Calculations on Al3Nb2 in P4/m with GGA-PBEsol yield a unit cell volume of 161.4 Å³ and a number of formula units Z of 2.
With r2SCAN+U, we obtain for Tutton salt Tl2Co(SeO4)2·6H2O a unit cell volume of 713.0 Å³ and a number of atoms in the cell of 62.
Calculations on PbVO2 in R-3m with HISS yield a unit cell volume (hexagonal axes) of 171.5 Å³, a number of formula units Z of 3 and a volume per atom of 14.29 Å³.
Calculations on Si6C6H7 in Cm with r²SCAN yield a unit cell volume (Z = 4) of 821.6 Å³ and a volume per atom of 10.81 Å³.
With GGA-PBE, we obtain for CdZn2Mg3S3Se3 in Cm a unit cell volume of 583.1 Å³ and a number of atoms in the cell of 24.
Calculations on NbZrHf2O8 in C222 with MACE-MPA-0 (machine-learned potential) yield a unit cell volume (24 atoms) of 340.7 Å³ and a volume per atom of 14.20 Å³.
Calculations on Zr2LaKO6 in Pmm2 with MACE-MPA-0 (machine-learned potential) yield a unit cell volume (10 atoms) of 147.5 Å³.
Calculations on Hf2Zr6ON in I4/mmm with r²SCAN yield a unit cell volume of 374.8 Å³ and a number of formula units Z of 2.
With r²SCAN, we obtain for Ag2CuAl in C2/c a unit cell volume of 485.3 Å³, a number of atoms in the cell of 32 and a volume per atom of 15.17 Å³.
Calculations on Cu2Sb in P4/nmm with r²SCAN yield a unit cell volume of 96.84 Å³, a number of atoms in the cell of 6 and a volume per atom of 16.14 Å³.
Calculations on HfSiO4 in P21/c with GGA-PBE yield a unit cell volume of 123.0 Å³ and a number of formula units Z of 2.
With r²SCAN, we obtain for zinc-blende CdO a unit cell volume of 130.5 Å³ and a number of atoms in the cell of 8.
With PET-MAD-S 1.6 (machine-learned potential), we obtain for SnGaMg5Ca in C2/c a unit cell volume (32 atoms) of 777.8 Å³ and a volume per atom of 24.30 Å³.
Calculations on face-centered cubic Sn with GGA-PBE yield a unit cell volume of 111.6 Å³, a number of atoms in the cell of 4 and a volume per atom of 27.90 Å³.
With r2SCAN+rVV10, we obtain for FeHfLiAs in F-43m a unit cell volume (16 atoms) of 208.6 Å³ and a volume per atom of 13.04 Å³.
Calculations on Al6YLa in P-6m2 with GGA-PBEsol yield a unit cell volume (8 atoms) of 163.5 Å³.